DFT results

tetragonal Pb$_2$SSe in No. 129 by PET-OMat-S (machine-learned potential) → conventional cell volume 228.7 Å³, number of formula units Z 2, volume per atom 28.58 Å³